DFT results

LuMn₂O₅ [Pbam] was studied in r2SCAN+U, where its volume of the conventional unit cell (32 atoms) equals 341.1 Å³. Nb₂C [P-3m1] was studied in r2SCAN+rVV10, where its volume of the conventional unit cell (3 atoms) equals 42.12 Å³ and its volume per atom equals 14.04 Å³. MoRe₂Se₄ [P-1] was studied in r2SCAN+rVV10, where its volume of the conventional unit cell equals 295.5 Å³ and its number of atoms in the cell equals 14. Co₂Pd [I4/mcm] was studied in EAM (force field), where its volume of the conventional unit cell (Z = 4) equals 163.7 Å³. Within DFT-r2SCAN, PbCd₄TeSe₄ [Cm] is found to have a volume of the conventional unit cell (Z = 2) of 637.6 Å³. Within r2SCAN+D3(BJ), BS [P-3m1] is found to have a volume of the conventional unit cell of 55.13 Å³, a number of atoms in the cell of 4 and a volume per atom of 13.78 Å³. La₂AlTe [Cmcm] was studied in DFT-PBEsol, where its volume of the conventional unit cell equals 496.2 Å³, its number of formula units Z equals 4 and its volume per atom equals 31.01 Å³. Within DFT-r2SCAN, K4SnSe4 [Pnma] is found to have a volume of the conventional unit cell (Z = 4) of 1264 Å³. InGaAl₂N₄ [Cm] was studied in SevenNet-l3i5 (machine-learned potential), where its volume of the conventional unit cell equals 194.3 Å³ and its number of atoms in the cell equals 16. Within DFT-PBEsol, Pb4SnSe5 [R-3m] is found to have a volume of the conventional unit cell (hexagonal axes, Z = 3) of 836.9 Å³. Within DFT-r2SCAN, V4C2N [Pnma] is found to have a volume of the conventional unit cell (Z = 4) of 274.4 Å³. Within rSCAN, Ti [Fm-3m] is found to have a volume of the conventional unit cell (4 atoms) of 68.81 Å³ and a volume per atom of 17.20 Å³.